DFT results

Formula; Space group; Theory; Remark; Result
B2 CoFe; -; PBE; -; total magnetization 4.52 μB per formula unit
Mg2RuH6; Fm-3m; r2SCAN; -; net magnetic moment 0.00 μB/formula unit
MgCd₇Te₈; #216; r2SCAN+rVV10; -; magnetic moment 0.00 μB/formula unit
H2SiO2; R-3m; r2SCAN; -; magnetic moment 0.00 μB/formula unit
Si₂Te₃; #1; HSE06; -; magnetic moment 0.00 μB/formula unit
Sr₃Ni₂H₉; #164; r2SCAN; -; magnetic moment 0.00 μB/formula unit
KFeWO₅; #150; r2SCAN+U; -; magnetic moment 0.00 μB/formula unit
Ge₂V₂Te₅; #164; rev-vdW-DF2; another spin order may be lower; net magnetic moment 4.13 μB/formula unit
Co₄Sb₃As; #25; r2SCAN; -; magnetic moment 0.00 μB/formula unit
Cs2CoTiS4; Fddd; r2SCAN+rVV10; -; total magnetization 0.00 μB per formula unit
Na₄CuO₃; #9; r2SCAN+U; the magnetic order is undecided; total magnetic moment 1.00 μB/formula unit
TiNBr; Pca21; r2SCAN+rVV10; -; total spin moment per formula unit 0.00 μB
Li2CuAs; F-43m; r2SCAN+rVV10; -; magnetic moment per formula unit 0.00 μB
MoZn₇; #225; r2SCAN; -; total magnetic moment 0.00 μB/formula unit
Sr₆Bi₃O; #36; r2SCAN+rVV10; -; total magnetic moment per formula unit 0.00 μB
Tl₃Ga₅Te₈; #89; r2SCAN; -; total spin moment 0.00 μB/formula unit
EuNi₃N₃; #191; r2SCAN; -; magnetic moment 4.93 μB per formula unit
Sc2TiVO6; R3; r2SCANh; not the ground state; magnetic moment 3.0 μB per formula unit
Sr₂AuCoSi₂; #115; AM05; not the ground state; total magnetic moment 1.04 μB/formula unit
Mn₃FeB₂C₂; #6; r2SCAN+SOC; another spin order may be lower; magnetic moment 11.43 μB per formula unit
Cd₂SeS; #156; r2SCAN+D4; -; magnetic moment 0.00 μB per formula unit
Fe₅₃Bi; #155; r2SCAN; -; total spin moment 146.57 μB per formula unit
NaSbO3; Pm-3m; HSE06; -; total spin moment 0.00 μB per formula unit
ScTi₂Cl₆; #5; r2SCAN+U+rVV10; -; magnetic moment 1.00 μB per formula unit
Ca₃Pb₄Se₇; #166; r2SCAN+rVV10; -; total magnetic moment per formula unit 0.00 μB
CoPt₃; #139; HSE06; -; magnetic moment 3.56 μB per formula unit
Li₆VBr₄Cl₄; #139; LDA; another spin order may be lower; magnetic moment per formula unit 3.0 μB
KMnSe₂; #2; r2SCAN+rVV10; -; magnetic moment per formula unit 0.00 μB
MnAlSi; #123; r2SCAN+rVV10; -; magnetic moment 0.00 μB/formula unit
CrAl₃O₆; #146; PBEsol; other calculations of this phase find no net moment; total spin moment per formula unit 3.0 μB
Nb₃In₆Si; #12; r2SCAN; -; net moment 0.00 μB/formula unit
Nd₂BeTiO₆; #148; r2SCAN; 4f moments left out; total magnetic moment 0.00 μB per formula unit